Sc substituting for Ti at the C54-TiSi$_{2}$(311)/Si(111) interface (1.3×10¹⁴ cm⁻²) was studied in r²SCAN (remark: the contact is strongly strained; an idealized interface; this method failed its lab check), where its dopant energy at the interface minus that in bulk C54-TiSi$_{2}$ equals -0.62 eV.
WLi$_{2}$SiN$_{4}$ (No. 82) was studied in r²SCAN, where its magnitude of the N quadrupole coupling constant equals 0.663 MHz and its N NQR frequency ν$_{NQR}$ (highest line) equals 0.566 MHz.